First-principles data

[r2SCAN] lanthanum zirconium oxide (LaZr9O20) [P1, No. 1]: electrons per atom (filled shells, La 5d) = 1.2, band centre from the valence band top (filled shells, La 5d) = -2.78 eV, electrons per atom (filled shells, La 4f) = 0.2, band centre from the valence band top (filled shells, La 4f) = -1.54 eV, electrons per atom (filled shells, Zr 4d) = 1.7, band centre from the valence band top (filled shells, Zr 4d) = -3.18 eV
[r2SCAN+rVV10 with HSE06 band edges] Y3TaO7(010) [C2221]/CdP2(100) [Pna21] stack: valence offset (film less substrate) = -2.06 eV, conduction offset (film less substrate) = 0.89 eV